Within DFT-r2SCAN, Y3ScS6 (space group Pnnm, #58) is found to have an electron DOS mass m_de of 0.48 m₀, a 300 K effective density of conduction-band states N_C of 8.3e+18 cm^-3, a gap to the next-higher conduction band of 0.24 eV, an effective mass of holes of 0.67 m₀, a hole density-of-states effective mass of 0.75 m₀ and a N_v at 300 K of 1.6e+19 cm^-3.
TeSe5 (space group C2, #5) was studied in r2SCAN+rVV10, where its electron DOS mass m_de equals 0.31 m₀, its 300 K effective density of conduction-band states N_C equals 4.4e+18 cm^-3, its gap to the next-higher conduction band equals 1.58 eV, its effective mass of holes equals 0.37 m₀, its hole density-of-states effective mass equals 2.4 m₀ and its N_v at 300 K equals 9.5e+19 cm^-3.
Within r2SCAN+rVV10, Cs2KUSe4 (space group P2/m, #10) is found to have an electron DOS mass m_de of 11 m₀, a 300 K effective density of conduction-band states N_C of 9.8e+20 cm^-3, an energy separation to the next conduction band of the same spin of 0.00 eV, an effective mass of holes of 1.3 m₀, a hole density-of-states effective mass of 1.2 m₀ and a N_v at 300 K of 3.4e+19 cm^-3.
Within r2SCAN+U, Sr2CeTaO6 (space group P21/c) is found to have an electron DOS mass m_de of 0.62 m₀, a 300 K effective density of conduction-band states N_C of 1.2e+19 cm^-3, an energy separation to the next conduction band of the same spin of 0.11 eV, an exchange splitting between the conduction band minima of the two spin channels of 0.09 eV, a hole density-of-states effective mass of 31 m₀ and a N_v at 300 K of 4.4e+21 cm^-3.
Within r2SCAN+rVV10, Tl4Dy3YS8 (space group R-3m, #166) is found to have an electron DOS mass m_de of 2.4 m₀, a 300 K effective density of conduction-band states N_C of 9.2e+19 cm^-3, a gap to the next-higher conduction band of 0.00 eV, an effective mass of holes of 0.36 m₀, a hole density-of-states effective mass of 0.40 m₀ and a N_v at 300 K of 6.4e+18 cm^-3.
Within DFT-r2SCAN, BaTh(PO4)2 (space group C2/c, #15) is found to have an electron DOS mass m_de of 28 m₀, a 300 K effective density of conduction-band states N_C of 3.7e+21 cm^-3, a gap to the next-higher conduction band of 0.00 eV, an effective mass of holes of 6.3 m₀, a hole density-of-states effective mass of 6.9 m₀ and a N_v at 300 K of 4.6e+20 cm^-3.
SrHg2O2Cl2 (space group P2_1/c, #14) was studied in DFT-r2SCAN, where its electron DOS mass m_de equals 0.46 m₀, its 300 K effective density of conduction-band states N_C equals 7.8e+18 cm^-3, its gap to the next-higher conduction band equals 1.46 eV, its effective mass of holes equals 5.0 m₀, its hole density-of-states effective mass equals 7.3 m₀ and its N_v at 300 K equals 5e+20 cm^-3.
TlCaScBr6 (space group P-31c) was studied in r2SCAN+rVV10, where its electron DOS mass m_de equals 4.6 m₀, its 300 K effective density of conduction-band states N_C equals 2.5e+20 cm^-3, its gap to the next-higher conduction band equals 0.00 eV, its effective mass of holes equals 0.76 m₀, its hole density-of-states effective mass equals 0.73 m₀ and its N_v at 300 K equals 1.6e+19 cm^-3.